| formula | functional | formation energy [eV per atom] |
|---|---|---|
| beta-PbTeO₃ | PBE | -1.09 |